Simulation summary

Formula, Space group, Functional, Result
Li3CmAs2, "P-3m1, no. 164", r2SCAN, interband ε2 at 0.5 eV 0.08; interband ε2 at 0.75 eV 0.03; interband ε2 at 1 eV 1.2; interband ε2 at 1.25 eV 4.0; interband ε2 at 1.5 eV 5.6; interband ε2 at 2 eV 9.9
intermetallic YPt2Ga3, "P6/mmm, no. 191", r2SCAN, interband ε2 at 0.5 eV 86; interband ε2 at 0.75 eV 38; interband ε2 at 1 eV 25; interband ε2 at 1.25 eV 12; interband ε2 at 1.5 eV 12; interband ε2 at 2 eV 11
intermetallic Sr3Au2Sn7, "P2/m, no. 10", r2SCAN, interband ε2 at 0.5 eV 82; interband ε2 at 0.75 eV 64; interband ε2 at 1 eV 52; interband ε2 at 1.25 eV 36; interband ε2 at 1.5 eV 26; interband ε2 at 2 eV 18
Sr2Ni3CuGe4, P-4m2, r2SCAN, interband ε2 at 3 eV 7.0; interband ε2 at 5 eV 7.3
Ti4ZnSiN2, "P-6m2, no. 187", r2SCAN, interband ε2 at 3 eV 13; interband ε2 at 5 eV 9.5
intermetallic YAgAu4Al2, "R-3m, no. 166", r2SCAN, interband ε2 at 3 eV 9.1; interband ε2 at 5 eV 6.3
Fe3Ni5, Cmmm, r2SCAN, interband ε2 at 3 eV 16; interband ε2 at 5 eV 5.0
scandium iridium germanide Sc2Ir5Ge, "Pbam, no. 55", r2SCAN, interband ε2 at 0.5 eV 73; interband ε2 at 0.75 eV 50; interband ε2 at 1 eV 42; interband ε2 at 1.25 eV 38; interband ε2 at 1.5 eV 27; interband ε2 at 2 eV 24
lanthanum nickel germanide La2NiGe, "Pnma, no. 62", r2SCAN, interband ε2 at 3 eV 12; interband ε2 at 5 eV 8.4
intermetallic Er2Pt, "Pnma, no. 62", r2SCAN, interband ε2 at 3 eV 8.1; interband ε2 at 5 eV 8.8
intermetallic Y2Pd3Ag4, "C2/m, no. 12", r2SCAN, interband ε2 at 3 eV 13; interband ε2 at 5 eV 7.0
dititanium nitride (Ti2N), "P-3m1, no. 164", r2SCAN, interband ε2 at 3 eV 12; interband ε2 at 5 eV 9.2